Formula & Space group & Theory & Remark & Result \\
\hline
LuPtBe & P6$_3$/mmc, #194 & r2SCAN & - & net moment 0.00 μB/formula unit \\
La$_4$Ni$_3$O$_{10}$ & I4/mmm, #139 & revPBE & doubtful & magnetic moment 0.55 μB/formula unit \\
SrGeF$_4$ & P4/nmm, #129 & r2SCAN & - & net moment per formula unit 0.00 μB \\
Li$_4$Al$_3$NbO$_8$ & R3m, #160 & r2SCAN & - & magnetic moment per formula unit 0.00 μB \\
FeCo5Ni12 & Cmmm & HSE06 & - & total magnetic moment 21.57 μB/formula unit \\
InSbBr$_6$ & C2, #5 & vdW-DF-cx & - & magnetic moment 0.00 μB per formula unit \\
SnRuSe & Pmn2$_1$, #31 & r²SCAN+rVV10 & - & total spin moment 0.00 μB/formula unit \\
TiNb3Fe4Al16 & P4/mmm & r2SCAN & the magnetic order is undecided & net moment per formula unit 8.45 μB \\